First-principles data

Within r2SCAN, MnFeNi₆ (Fm3̄m) is found to have a total spin moment of 10.70 μB per formula unit.